Crystal	Symmetry	System	Functional	Result
La2O(CN2)2	C2/c	(20-1) surface, ending in La over N, from the bulk band edges	hybrid DFT (HSE06)	surface ionization energy 5.24 eV
orthorhombic La$_3$VO$_6$	Cmc2$_1$	-	r2SCAN+U shifted to the HSE06 gap	refractive index at 589 nm (along a) 2.03; refractive index at 589 nm (along b) 2.05; refractive index at 589 nm (along c) 2.07